Ni₃GaAl₂ in No. 164
functional: r²SCAN
volume of the conventional unit cell (6 atoms): 70.68 Å³
volume per atom: 11.78 Å³

Sc₂TiZnN in No. 123
functional: LDA
unit cell volume: 74.33 Å³
number of atoms in the cell: 5

Bi₂Ge₃Se₆ in No. 166
functional: optB86b-vdW
cell volume V (hexagonal axes, Z = 3): 836.2 Å³
volume per atom: 25.34 Å³

Ta₃V₈In in No. 156
functional: r²SCAN
volume of the unit cell (12 atoms): 181.4 Å³